Calculated properties

Formula & Symmetry & Case & Theory & Remark & Result \\
\hline
InCa$_2$N & #63 & hole-type charge carriers & r2SCAN with spin–orbit coupling & The undoped crystal's own electrons and holes change the coefficient by 10 μV/K or more up to 10²¹ per cm³ at 300 K, up to 10²¹ at 600 K and up to 10²¹ at 900 K, and the second set's often at heavier doping and lower temperature too. Those values hang on the overlap, and on giving electrons and holes the same relaxation time. r2SCAN can close a real gap. HSE06 gives these bands no gap & maximum S²σ/τ at 300 K 2.2 ×10¹⁰ W/(m K² s); maximum S²σ/τ at 600 K 2.8 ×10¹⁰ W/(m K² s); maximum S²σ/τ at 900 K 1.8 ×10¹⁰ W/(m K² s) \\
monoclinic AgCuGa$_{2}$Te$_{2}$Se$_{2}$ & C2 & p-type conduction & HSE06 with spin–orbit coupling & - & maximum S²σ/τ at 300 K 7.4 ×10¹⁰ W/(m K² s); maximum S²σ/τ at 600 K 27 ×10¹⁰ W/(m K² s); maximum S²σ/τ at 900 K 47 ×10¹⁰ W/(m K² s) \\
Cd$_2$SeS & #115 & hole-type charge carriers & HSE06 with spin–orbit coupling & - & maximum S²σ/τ at 300 K 8.8 ×10¹⁰ W/(m K² s); maximum S²σ/τ at 600 K 33 ×10¹⁰ W/(m K² s); maximum S²σ/τ at 900 K 63 ×10¹⁰ W/(m K² s) \\
Lu$_2$O$_2$S & #164 & electrons in the conduction band & HSE06 with spin–orbit coupling & - & highest power factor normalised by the relaxation time at 300 K with a Seebeck coefficient of magnitude no less than 100 microvolts per K 7.7 ×10¹⁰ W/(m K² s) \\
BaCaMgP2 & Cmc21 & electrons & r2SCAN with spin–orbit coupling & - & highest power factor normalised by the relaxation time at 300 K with a Seebeck coefficient of magnitude no less than 100 microvolts per K 3.7 ×10¹⁰ W/(m K² s); highest power factor normalised by the relaxation time at 600 K with a Seebeck coefficient of magnitude no less than 100 microvolts per K 12 ×10¹⁰ W/(m K² s); highest power factor normalised by the relaxation time at 900 K with a Seebeck coefficient of magnitude no less than 100 microvolts per K 30 ×10¹⁰ W/(m K² s) \\
WBaTeO$_5$F$_2$ & #14 & electrons in the conduction band & r2SCAN with spin–orbit coupling & The electrons are so heavy that they may hop rather than move in bands, which the calculation assumes & maximum S²σ/τ at 300 K 5.2 ×10¹⁰ W/(m K² s); maximum S²σ/τ at 600 K 5.4 ×10¹⁰ W/(m K² s); maximum S²σ/τ at 900 K 7.4 ×10¹⁰ W/(m K² s) \\
ZnCd$_2$O$_3$ & #44 & hole-type charge carriers & HSE06 with spin–orbit coupling & - & maximum S²σ/τ at 300 K 20 ×10¹⁰ W/(m K² s); maximum S²σ/τ at 600 K 52 ×10¹⁰ W/(m K² s); maximum S²σ/τ at 900 K 80 ×10¹⁰ W/(m K² s) \\
SnB$_2$O$_3$F$_2$ & #157 & electrons in the conduction band & HSE06 with spin–orbit coupling & - & maximum S²σ/τ at 300 K 13 ×10¹⁰ W/(m K² s); maximum S²σ/τ at 600 K 33 ×10¹⁰ W/(m K² s); maximum S²σ/τ at 900 K 46 ×10¹⁰ W/(m K² s) \\